Mg3MnSe2Te2 (space group R3m)
functional: DFT-HSE06
remark: not the ground state
lowest optical-branch frequency at the BZ center (negative for an imaginary mode): 30.65 1/cm

CsMgBiBr6 (space group P312)
functional: PET-OMat-S (machine-learned potential)
lowest optical-branch frequency at the BZ center (negative for an imaginary mode): 28.99 1/cm

Cd4SSe2Te (space group Amm2)
functional: Stillinger-Weber (force field)
lowest optical-branch frequency at the BZ center (negative for an imaginary mode): 67.51 1/cm

In4Al3As2Sb5 (space group R3m), [0001] axis strained uniaxially by +3%
functional: MACE-MPA-0 (machine-learned potential)
lowest optical-branch frequency at the BZ center (negative for an imaginary mode): 21.45 1/cm

AlAgSeS (space group P3m1)
functional: DFT-HSE06
lowest optical-branch frequency at the BZ center (negative for an imaginary mode): 15.57 1/cm

TiNb2Si2 (space group P4/mbm)
functional: PET-MAD-S 1.6 (machine-learned potential)
lowest optical-branch frequency at the BZ center (negative for an imaginary mode): 156.2 1/cm

CsZnAs (space group P63/mmc)
functional: GAM
lowest optical-branch frequency at the BZ center (negative for an imaginary mode): 19.33 1/cm

ZnVF6 (space group R-3m)
functional: DFT-PBEsol
lowest optical-branch frequency at the BZ center (negative for an imaginary mode): -134.8 1/cm

AuSb (space group Cmcm)
functional: DFT-r2SCAN
lowest optical-branch frequency at the BZ center (negative for an imaginary mode): 60.72 1/cm

Al4N3P (space group Pm)
functional: DFT-HSE06
lowest optical-branch frequency at the BZ center (negative for an imaginary mode): 166.3 1/cm

orthorhombic cadmium orthostannate
functional: PBEsol+D3
lowest optical-branch frequency at the BZ center (negative for an imaginary mode): 71.68 1/cm

ZrRuZn2 (space group P4/mmm)
functional: DFT-PBEsol
lowest optical-branch frequency at the BZ center (negative for an imaginary mode): 103.6 1/cm